r²SCAN+U predicts that Co2Te3O8 (C2/c) has a largest local moment of 2.59 μ_B, a magnetization of 0.00 T and an energy gain of the FM state over the most stable alternative spin configuration of -15 meV per magnetic atom.
r²SCAN+rVV10 predicts that triclinic C₂₀H₁₄F₄I₂N₄O₂ (P-1) has an elastic constant C45 of 2.6 GPa, an elastic constant C46 of -1.4 GPa and an elastic constant C56 of -2.3 GPa.